Computed values

Formula; Symmetry; Method; Result
KPuP₂S₇; P2₁/c, monoclinic; r²SCAN shifted to the HSE06 gap; "RI (long-wavelength limit) 2.09; optical dielectric constant 4.36; refractive index at 589 nm 2.14; Δn (long-wavelength limit) 0.079; 589 nm birefringence 0.092; Abbe's number 26"
C30H28N2O4; P-1; r²SCAN+rVV10 shifted to the HSE06 gap; "RI (long-wavelength limit) 1.78; optical dielectric constant 3.18; refractive index at 589 nm 1.83; Δn (long-wavelength limit) 0.263; 589 nm birefringence 0.302; Abbe's number 21"
C₁₁H₁₃ON₄Cl; P1, triclinic; r²SCAN+rVV10 shifted to the HSE06 gap; "RI (long-wavelength limit) 1.77; optical dielectric constant 3.13; refractive index at 589 nm 1.81; Δn (long-wavelength limit) 0.394; 589 nm birefringence 0.451; Abbe's number 23"
SrVO₃Cl; Pnma, orthorhombic; r²SCAN shifted to the HSE06 gap; "RI (long-wavelength limit) 2.01; optical dielectric constant 4.05; refractive index at 589 nm 2.07; Δn (long-wavelength limit) 0.123; 589 nm birefringence 0.149; Abbe's number 23"
KCrSe₂; R3m, rhombohedral; r²SCAN shifted to the HSE06 gap; "RI (long-wavelength limit) 2.65; optical dielectric constant 7.03; refractive index at 589 nm 3.28; Δn (long-wavelength limit) 0.295; 589 nm birefringence 0.684; direct-transition absorption onset at α = 1 × 10⁴ cm⁻¹ 2.13 eV"
Fr₂UO₂S₂; C2/m, monoclinic; r²SCAN shifted to the HSE06 gap+SOC; "RI (long-wavelength limit) 2.07; optical dielectric constant 4.28; refractive index at 589 nm 2.22; Δn (long-wavelength limit) 0.269; 589 nm birefringence 0.478; direct-transition absorption onset at α = 1 × 10⁴ cm⁻¹ 2.50 eV"
RbThBS4; P21/m; r²SCAN shifted to the HSE06 gap; "RI (long-wavelength limit) 2.27; optical dielectric constant 5.16; refractive index at 589 nm 2.38; Δn (long-wavelength limit) 0.131; 589 nm birefringence 0.168; Abbe's number 16"
ScGaI₄; C2/m, monoclinic; r²SCAN+rVV10 shifted to the HSE06 gap; "RI (long-wavelength limit) 2.45; optical dielectric constant 5.98; refractive index at 589 nm 3.00; Δn (long-wavelength limit) 0.389; 589 nm birefringence 1.176; direct-transition absorption onset at α = 1 × 10⁴ cm⁻¹ 1.97 eV"
Tl4BiF7; C2/m; r²SCAN+rVV10 shifted to the HSE06 gap; "RI (long-wavelength limit) 1.95; optical dielectric constant 3.80; refractive index at 589 nm 2.02; Δn (long-wavelength limit) 0.123; 589 nm birefringence 0.159; Abbe's number 18"
Tl₃AgF₆; C2/m, monoclinic; r²SCAN shifted to the HSE06 gap; "RI (long-wavelength limit) 1.86; optical dielectric constant 3.47; refractive index at 589 nm 1.93; Δn (long-wavelength limit) 0.018; 589 nm birefringence 0.026; Abbe's number 15"
Fr₂Fe₂Cl₇; Cm, monoclinic; r²SCAN+U+rVV10 shifted to the HSE06 gap; "RI (long-wavelength limit) 1.72; optical dielectric constant 2.94; refractive index at 589 nm 1.99; Δn (long-wavelength limit) 0.067; 589 nm birefringence 0.677; direct-transition absorption onset at α = 1 × 10⁴ cm⁻¹ 2.18 eV"
LiGaSnSe₄; I-4, tetragonal; r²SCAN+rVV10 shifted to the HSE06 gap; "RI (long-wavelength limit) 2.51; optical dielectric constant 6.32; refractive index at 589 nm 2.74; Δn (long-wavelength limit) 0.022; 589 nm birefringence 0.051; direct-transition absorption onset at α = 1 × 10⁴ cm⁻¹ 2.65 eV"